Within r2SCAN+rVV10, C5H5ClCuN3O2 (P2_1/c) is found to have an enthalpy of formation of -0.19 eV per atom.

the calcium vanadium oxide CaVO2 (R-3m) was studied in r2SCAN+U shifted to the HSE06 gap, where its ordinary refractive index at 589 nm equals 2.18 and its refractive index along the c axis at 589 nm equals 2.27.

Within r2SCAN+rVV10, TaP2Se6 (R3) is found to have a lightness in the CIE L*a*b* color space of 67, a CIELAB red-green coordinate a* of 0.00, a CIELAB b* of 9 and a chroma C* of 9.

Within HSE12s, the praseodymium gallium selenide PrGaSe2 (Pm) is found to have a magnetic moment of 0.50 μB/atom.